DFT results

Within r2SCAN, In2Sn5 (space group R-3m, No. 166) is found to have an In 5s PDOS at E_F (states/eV/In atom) of 0.11, an In 5p PDOS at E_F (states/eV/In atom) of 0.35, a Sn 5s PDOS at E_F (states/eV/Sn atom) of 0.077 and a Sn 5p PDOS at E_F (states/eV/Sn atom) of 0.44.
VS (space group Pnma) was studied in PBEsol+DMFT, where its largest lasting magnetic moment of any d shell in the paramagnetic regime equals 0.442 Bohr magnetons, its instantaneous d-shell moment (maximum over sites) equals 1.899 Bohr magnetons and its mass enhancement factor equals 1.529.
Within r²SCAN+U+rVV10, FeBr2·4H2O (space group P2_1/c, No. 14) is found to have a magnetization M of 0.3 Bohr magnetons per atom.
Within r²SCAN+rVV10, Tl2Pd3S4 (space group Fmmm, No. 69) is found to have a magnetization M of 0.0 Bohr magnetons per atom.
Within HSE12, a CaNi2Cu4(100) slab (space group I4/mmm, No. 139) (t_film = 9.3 Å) is found to have a density of states N(E) averaged over approximately E_F ± 0.2 eV of 0.265 states/eV per atom.
Within r2SCAN, BaGa (space group I4/mmm, No. 139) is found to have a volume of 32 Å³/atom.
Within r²SCAN+rVV10, CsRbSc2O4 (space group Pc, No. 7) is found to have a volume of 20 Å³/atom.
Be2(BO3)(OH)·H2O (space group P1, No. 1) was studied in r²SCAN, static, by perturbation theory, where its static Kurtz–Perry effective NLO coefficient d_KP equals 0.65 pm/V and its maximum co-polarised NLO coefficient d in the static limit equals 1.30 pm/V.
Within r²SCAN with the gap of HSE06, with independent particles, GaS (space group R3m) is found to have a max. principal optical refractive index extrapolated to zero photon energy of 2.53 and a Wemple–DiDomenico oscillator energy of 6.4 eV.
LaCu3Sb2 (space group P-3m1, No. 164) was studied in PBEsol, where its volume equals 20 Å³/atom.
NaLiPd2F6 (space group R3) was studied in HSE06, where its calculated E_g^dir equals 3.88 eV.
A sheet of CdBr2 (space group R-3m) (4 layers) was studied in optB86b-vdW, where its surface EA equals 4.5 eV.